| crystal | space group | system | method | remark | result |
|---|---|---|---|---|---|
| R-3m KLaO2(10-14) on P21/c TaON(100) | - | - | r2SCAN+rVV10 | - | separation work 1.50 J/m²; closest atomic contact across the interface 1.87 Å; dipole-induced potential shift at the interface -2.80 eV |
| Au2Cu13 | No. 2 | - | r²SCAN | - | plasma energy 7.23 eV; √⟨v_F²⟩ 9.30 ×10⁵ m/s; ρ_0λ product 9.22 ×10⁻¹⁶ Ω m²; minimum unscreened plasma frequency 6.85 eV; maximum plasma energy ħω_p 7.69 eV; ρ_0λ along the best axis 8.43 ×10⁻¹⁶ Ω m² |
| Al3MoTi4 | No. 123 | with the lattice vectors of Ti4MoRu3 | WC | - | DOS within ~0.2 eV of E_F 0.889 states/eV per atom |
| ordered Mg0.25Hg0.75Te | No. 215 | - | GGA-PBEsol | - | lowest zone-center optical phonon frequency (negative if imaginary) 17.77 cm⁻¹ |
| CaFeO7P2 | No. 14 | - | HSE06 | - | max abs(m) in Fe atomic spheres 3.50 μ_B |
| GaI | No. 63 | - | rev-vdW-DF2 | - | enthalpy of formation -0.39 eV atom⁻¹ |
| CNb2Si | No. 44 | - | GGA-PBEsol | doubtful: the cells may differ in a second way, such as a distortion that only some of them made, so their differences needn't come from the stated change | λ 0.495; mean free path l_e of conduction electrons at room temperature 3.136 nm |
| AlMgPt2 | No. 123 | - | r²SCAN | - | d_NN(Pt–Al) 2.60 Å; d_NN(Mg–Pt) 2.83 Å |
| CdGeIn2N4 | No. 31 | neutral v_N defect, N-rich conditions | r²SCAN | - | formation enthalpy 1.06 eV |
| BaGe3O9Ti | No. 188 | - | r²SCAN | - | electron Fröhlich coupling constant 4.83; binding energy of the electron polaron 309 meV; hole polaron coupling constant (Froehlich alpha) 7.73; average LO phonon energy 59 meV |
| AlIn2N3 | No. 36 | Sn_In defect, assuming phase equilibrium with the bulk decomposition products | r2SCAN with HSE06 band edges | - | defect formation energy at mid-gap -0.65 eV |
| Mn4Rh4Pt5 | I4/m | - | r²SCAN | - | Mn-projected spin moment magnitude from a calculation with spin-orbit coupling 3.90 μ_B; Pt-projected spin moment magnitude from a calculation with spin-orbit coupling 0.17 μ_B |